DFT (r2SCAN) gives Zr4Se3S in I4mm, no. 107 a unit cell volume of 323.1 Å³, a number of atoms in the cell of 16 and a volume per atom of 20.19 Å³.
r²SCAN+D3(BJ)-ATM predicts that ilmenite-type magnesium metagermanate in R-3, no. 148 has a unit cell volume (hexagonal axes) of 288.9 Å³ and a number of atoms in the cell of 30.
DFT-PBEsol gives EuCo2P2 in I4/mmm, no. 139 a unit cell volume of 140.0 Å³ and a number of atoms in the cell of 10.
DFT-PBEsol predicts that Rh2In2Sn in P-3m1, no. 164 has a unit cell volume of 94.20 Å³ and a number of atoms in the cell of 5.